Compound & Symmetry & Case & Method & Remark & Magnetic moment per atom [μB per atom] & measured \\
\hline
rhombohedral Y$_4$O$_5$Cl$_2$ & No. 166 & - & r2SCAN+D4 & - & 0.00 & - \\
orthorhombic KClO$_3$ & No. 62 & - & PBEsol & - & 0.00 & - \\
Cs2SiB4O9 & C2 & - & r2SCAN & - & 0.00 & - \\
tetragonal LiCuSe & No. 131 & - & HSE06 & - & 0.00 & - \\
tetragonal SnTcO$_4$ & No. 109 & - & r2SCAN & - & 0.00 & - \\
BeMoN2 & Pnnm & - & r2SCAN & - & 0.00 & - \\
HfGeSe & P4/nmm & - & r2SCAN+rVV10 & - & 0.00 & - \\
orthorhombic K$_2$PdAs$_2$ & No. 63 & - & r2SCAN+rVV10 & - & 0.00 & - \\
Cs2(OH)2·H2O & Imm2 & - & r2SCAN+rVV10 & - & 0.00 & - \\
Cu2SiTe2S & Cc & - & r2SCAN+rVV10 & - & 0.00 & - \\
NiIr3Be2 & Cmcm & - & r2SCAN & - & 0.00 & - \\
cubic Gd$_3$InC & No. 221 & - & r2SCAN & - & 0.00 & - \\
trigonal Cs$_2$PdC$_2$ & No. 164 & - & r2SCAN & - & 0.00 & - \\
triclinic KBa$_2$WO$_5$(OH) & No. 1 & - & r2SCAN & - & 0.00 & - \\
hexagonal YGaAl & No. 187 & - & LDA & - & 0.00 & - \\
hexagonal CaAuAs & No. 194 & - & PBE & - & 0.00 & - \\
Cr2TiSnO8 & Imm2 & - & r2SCAN+U & - & 0.33 & - \\
hexagonal EuB$_2$O$_3$F$_2$ & No. 185 & - & r2SCAN & the magnetic order is undecided & 0.88 & - \\
monoclinic Ca$_7$Mn$_3$F$_{20}$ & No. 14 & - & r2SCAN+U & the magnetic order is undecided & 0.00 & - \\
hexagonal Rh$_3$InPb$_2$ & No. 191 & - & r2SCAN+rVV10 & - & 0.00 & - \\
Rh & - & (0001) film, about 11 Å thick, with Co for the outermost Rh & PBE & - & 0.94 & - \\
trigonal Li$_2$MgPb$_3$ & No. 164 & - & r2SCAN & - & 0.00 & - \\
monoclinic PtGa$_2$I$_8$ & No. 12 & - & rev-vdW-DF2 & - & 0.00 & - \\
orthorhombic MnFe$_2$O$_4$ & No. 74 & - & PBE+U & - & 0.71 & MnFe2O4 (spinel, Fd-3m): saturation moment per atom = 0.659 μB (polycrystal, 4.1 K, slowly cooled and annealed) \\
cubic Co$_3$Si & No. 225 & - & r2SCAN & - & 1.07 & - \\
orthorhombic SrPbGeSe$_4$ & No. 40 & - & r2SCAN+rVV10 & - & 0.00 & - \\
MgZrN2 & I41/amd & - & r2SCAN & - & 0.00 & - \\
rhombohedral KLi$_2$ThP$_2$ & No. 166 & - & r2SCAN & - & 0.00 & - \\
cubic Hf$_3$(BO$_3$)$_4$ & No. 211 & - & r2SCAN & - & 0.00 & - \\
monoclinic PbAlF$_5$ & No. 13 & - & r2SCAN & - & 0.00 & - \\
ZnV2O6 & I4/mmm & - & r2SCAN+U & - & 0.00 & - \\
orthorhombic LiEuPSe$_4$ & No. 40 & - & r2SCAN+rVV10 & - & 0.00 & - \\